With DFT (r2SCAN), we obtain for a neutral La interstitial in LaAgCuGe2 (I-4m2) (25-atom cell) a max. displacement of host atoms of 2.718 Å.
Calculations on a neutral Cu interstitial in Hf2Cu2Ga (P4/mbm) (30-atom cell) with DFT (r2SCAN) yield a max. displacement of host atoms of 2.749 Å.